We ran rev-vdW-DF2 on alpha-germanium monosulfide and found that its cell volume V is 167.3 Å³ and its number of atoms in the cell is 8.
When CoCr4Te8 (P-3m1) is calculated with r²SCANh, the volume of the conventional unit cell is 328.9 Å³, the number of atoms in the cell is 13 and the volume per atom is 25.30 Å³.
When B2 TiRu is calculated with r2SCAN meta-GGA, the volume of the conventional unit cell (2 atoms) is 28.93 Å³ and the volume per atom is 14.47 Å³.
We ran DFT (PBEsol) on CaZnSiO4·H2O (Cc, No. 9) and found that its unit cell volume (40 atoms) is 423.6 Å³.
We ran r²SCAN+rVV10 on CuZnSn3P5 (P21) and found that its volume of the unit cell (20 atoms) is 447.2 Å³.
When MnSn2O6 (P42/mnm) is calculated with r²SCAN+U, the unit-cell volume (Z = 2) is 200.5 Å³.
When Mg2ZnBN3 (P63/mmc, No. 194) is calculated with DFT (PBEsol), the volume of the conventional unit cell (Z = 2) is 169.0 Å³.
When Li2PbO2 (C2/c, No. 15) is calculated with MACE-MPA-0 (machine-learned potential), the conventional cell volume (Z = 4) is 301.4 Å³.
We ran PET-OMat-S (machine-learned potential) on Pt16BiAs (C2/m) and found that its volume of the conventional unit cell (Z = 2) is 582.5 Å³.
We ran r²SCAN+rVV10 on α-gold monoselenide (C2/m, No. 12) and found that its cell volume V (16 atoms) is 375.8 Å³ and its volume per atom is 23.49 Å³.
We ran r2SCAN meta-GGA on DyNiGe (Pnma, No. 62) and found that its volume of the unit cell is 209.6 Å³ and its number of formula units Z is 4.
We ran MACE-MPA-0 (machine-learned potential) on NaLiY2Se4 (C2/m, No. 12) and found that its volume of the unit cell is 397.6 Å³, its number of atoms in the cell is 16 and its volume per atom is 24.85 Å³.
When Cs2TlSbO4 (I-4, No. 82) is calculated with r²SCAN+rVV10, the volume of the conventional unit cell (16 atoms) is 379.4 Å³ and the volume per atom is 23.71 Å³.
We ran PET-OMAD-S (machine-learned potential) on PbCd2Se2Te (P3m1, No. 156) and found that its cell volume is 154.3 Å³, its number of formula units Z is 1 and its volume per atom is 25.72 Å³.
When In5Al2P5Sb2 (R3m, No. 160) is calculated with DFT (PBEsol), the conventional cell volume (hexagonal axes, 42 atoms) is 1107 Å³.
We ran r2SCAN meta-GGA on Cu8Ga7SbO16 (P1, No. 1) and found that its unit cell volume (Z = 1) is 384.0 Å³.
We ran r2SCAN meta-GGA on RhSn2 (Cmce) and found that its conventional cell volume (24 atoms) is 492.0 Å³.
When NaPaTe2 (R-3m, No. 166) is calculated with r²SCAN+rVV10, the unit cell volume (hexagonal axes, Z = 3) is 375.6 Å³.
When Ba2IrRhAs2F2 (P-4m2, No. 115) is calculated with r2SCAN meta-GGA, the unit cell volume (8 atoms) is 163.3 Å³.
When Sr2Ta2O7 (strontium pyrotantalate) (Fd-3m, No. 227) is calculated with r2SCAN meta-GGA, the unit cell volume is 1205 Å³ and the number of atoms in the cell is 88.
When Sn3SSeTe (Imm2) is calculated with BLYP, the unit cell volume is 390.2 Å³, the number of atoms in the cell is 12 and the volume per atom is 32.52 Å³.
When Al2CO (aluminum monoxycarbide) (R3m, No. 160) is calculated with PBE+D3(BJ), the volume of the conventional unit cell (hexagonal axes, 12 atoms) is 136.6 Å³.
We ran MACE-MPA-0 (machine-learned potential) on TaN (tantalum nitride) (P63/mmc, No. 194) and found that its unit cell volume (4 atoms) is 43.43 Å³.
We ran DFT (PBEsol) on LiInO2 (lithium indium oxide) (P41212, No. 92) and found that its unit cell volume is 215.5 Å³, its number of atoms in the cell is 16 and its volume per atom is 13.47 Å³.
When cobalt aluminate spinel is calculated with r2SCAN meta-GGA, the conventional cell volume (Z = 8) is 530.3 Å³.
We ran DFT (PBEsol) on MgLa2Ag (Fm-3m, No. 225) and found that its cell volume (16 atoms) is 450.1 Å³.
When SrInP (P4/nmm, No. 129) is calculated with r²SCAN+rVV10, the cell volume V is 171.5 Å³ and the number of formula units Z is 2.
When 1T-chromium ditelluride is calculated with rVV10, the unit cell volume is 79.93 Å³ and the number of formula units Z is 1.
When V6PdSn (P3, No. 143) is calculated with r2SCAN meta-GGA, the unit-cell volume is 343.7 Å³ and the number of atoms in the cell is 24.
When A15 Nb3Pt (Pm-3n) is calculated with sX-LDA, the unit cell volume is 134.0 Å³ and the number of formula units Z is 2.
We ran DFT-LDA on TiP (titanium phosphide) (P63/mmc, No. 194) (remark: doubtful) and found that its unit cell volume (Z = 4) is 119.8 Å³.
When AgZnAl (P3m1) is calculated with r2SCAN meta-GGA, the unit-cell volume (3 atoms) is 47.46 Å³.